Calculated properties

Compound; Symmetry; Case; Functional; Remark; Result; lab value
ordered La2ZnIn0.5Al0.5; R-3m, No. 166; -; r2SCAN; -; "E_hull 37 meV per atom; atomization energy per atom 3.50 eV atom⁻¹; DOS at EF 1.03 per eV per atom; Sommerfeld parameter γ from the bare DOS at EF 9.68 mJ/(mol K²); ρ_calc 6.09 g/cc"; -
Mn3VTiZr; R3m, No. 160; double counting: fixed, bands: pbesol, kelvin: 600; PBEsol+DMFT at 600 K with a fixed double counting; -; "magnetic-ion character at the poorer band edge in DMFT, set to 0 if gapless or if a wide band determines the gap 0.00 %; electronic heat capacity coefficient by DMFT 49.8 mJ/(mol K²)"; -
Ga4BaO7; Pmn21, No. 31; -; r2SCAN; -; "S_vib(50 K) 31 J/(mol K); S_vib(100 K) 86 J/(mol K); S_vib(200 K) 188 J/(mol K); S_vib(298 K) 270 J/(mol K); S_vib(600 K) 448 J/(mol K); S_vib(1000 K) 593 J/(mol K)"; -
Zn5Co2Hf4; P2/m, No. 10; -; r2SCAN; -; "E_hull 87 meV per atom; atomization energy per atom 4.07 eV atom⁻¹; DOS at EF 0.56 per eV per atom; Sommerfeld parameter γ from the bare DOS at EF 14.4 mJ/(mol K²); ρ_calc 10.55 g/cc; formation energy with SOC -0.232 eV atom⁻¹"; -
FeCr3Mo2; R-3m, No. 166; constrained to the Nb2Cr3Fe lattice; PBEsol+DMFT; -; electronic specific heat coefficient 32.160 mJ/(mol K²); -
ordered Ta0.5Nb0.5C; I41/amd, No. 141; -; PBEsol+DMFT; -; electronic specific heat coefficient 1.644 mJ/(mol K²); -
SrLaAl; P63/mmc; -; r2SCAN; -; "E_hull 72 meV per atom; atomization energy per atom 3.34 eV atom⁻¹; DOS at EF 0.23 per eV per atom; Sommerfeld parameter γ from the bare DOS at EF 1.59 mJ/(mol K²); ρ_calc 4.28 g/cc"; -
WMo2O6; P42/mnm; (001) surface, 12.1 Å film; PBEsol+DMFT; -; electronic specific heat coefficient 12.699 mJ/(mol K²); -
Sr2ZnTaO6; P21/c; -; r2SCAN; -; "E_hull 69 meV per atom; atomization energy per atom 5.74 eV atom⁻¹; DOS at EF 0.33 per eV per atom; Sommerfeld parameter γ from the bare DOS at EF 7.7 mJ/(mol K²); ρ_calc 6.82 g/cc; formation energy with SOC -2.732 eV atom⁻¹"; -
Mg(HSeO3)2; P21/c; -; r2SCAN; -; "Cv(50 K) 35 J/(mol K); Cv(100 K) 79 J/(mol K); Cv(200 K) 140 J/(mol K); Cv(298 K) 176 J/(mol K); Cv(600 K) 227 J/(mol K); Cv(1000 K) 250 J/(mol K)"; -
Sn3Ag4Sr2Sb; P-4m2, No. 115; -; r2SCAN; -; "E_hull 83 meV per atom; atomization energy per atom 3.11 eV atom⁻¹; DOS at EF 0.38 per eV per atom; Sommerfeld parameter γ from the bare DOS at EF 9.0 mJ/(mol K²); ρ_calc 6.98 g/cc; formation energy with SOC -0.371 eV atom⁻¹"; -
Ni5Te4; I4/m; -; r2SCAN; -; "E_hull 57 meV per atom; atomization energy per atom 3.71 eV atom⁻¹; DOS at EF 0.71 per eV per atom; Sommerfeld parameter γ from the bare DOS at EF 15.12 mJ/(mol K²); ρ_calc 8.15 g/cc; formation energy with SOC -0.112 eV atom⁻¹"; -
wurtzite MgTe; P63mc, No. 186; -; PET-OMAD-S (machine-learned potential); -; S(298.15 K) 78.30 J/(mol K); standard entropy 74.5 J/(mol K) (hexagonal, 298 K)
MoSb2; Cmc21, No. 36; -; r2SCAN; -; "E_hull 77 meV per atom; atomization energy per atom 3.50 eV atom⁻¹; DOS at EF 0.14 per eV per atom; Sommerfeld parameter γ from the bare DOS at EF 0.99 mJ/(mol K²); ρ_calc 8.61 g/cc; formation energy with SOC 0.081 eV atom⁻¹"; -
AlBa3As3; Cmce, No. 64; -; r2SCAN+rVV10; -; "Cv(50 K) 82.6 J/(mol K); Cv(100 K) 130.9 J/(mol K); Cv(200 K) 159.6 J/(mol K); Cv(298 K) 167.3 J/(mol K); Cv(600 K) 172.9 J/(mol K); Cv(1000 K) 173.6 J/(mol K)"; -
Ru2Nb2Y; I4/mmm, No. 139; -; r2SCAN; -; "E_hull 56 meV per atom; atomization energy per atom 6.19 eV atom⁻¹; DOS at EF 0.61 per eV per atom; Sommerfeld parameter γ from the bare DOS at EF 7.20 mJ/(mol K²); ρ_calc 7.91 g/cc"; -
Al2Cu3Ti; P63/mmc, No. 194; -; PBEsol+DMFT; -; electronic specific heat coefficient 9.090 mJ/(mol K²); -
TiFe2Al; Fm-3m; -; PBEsol+DMFT; -; electronic specific heat coefficient 20.244 mJ/(mol K²); -
BaMg2SbBi; P3m1; -; PBEsol; -; S(298.15 K) 205.40 J/(mol K); -
Al5CoLa; P4/mmm, No. 123; -; PBEsol+DMFT; -; electronic specific heat coefficient 4.823 mJ/(mol K²); -
Ni2LaAs2; P4/nmm, No. 129; -; r2SCAN; -; "S_vib(50 K) 18.5 J/(mol K); S_vib(100 K) 61.0 J/(mol K); S_vib(200 K) 130.5 J/(mol K); S_vib(298 K) 177.0 J/(mol K); S_vib(600 K) 261.5 J/(mol K); S_vib(1000 K) 325.0 J/(mol K)"; -
Au2AgCu; P4/mmm, No. 123; -; r2SCAN; -; "E_hull 0.0 meV per atom; atomization energy per atom 3.47 eV atom⁻¹; DOS at EF 0.27 per eV per atom; Sommerfeld parameter γ from the bare DOS at EF 2.52 mJ/(mol K²); ρ_calc 14.72 g/cc; formation energy with SOC -0.075 eV atom⁻¹"; -
VTi7N8; Fm-3m, No. 225; -; r2SCAN; -; "S_vib(50 K) 3 J/(mol K); S_vib(100 K) 37 J/(mol K); S_vib(200 K) 141 J/(mol K); S_vib(298 K) 245 J/(mol K); S_vib(600 K) 480 J/(mol K); S_vib(1000 K) 672 J/(mol K)"; -
amorphous Se0.6Ge0.35As0.05; -; -; r2SCAN+rVV10; a learned potential made the glass; "phonon contribution to the entropy at 300 K 4.76 k_B per atom; zero-point energy (ZPE) 28.1 meV per atom"; -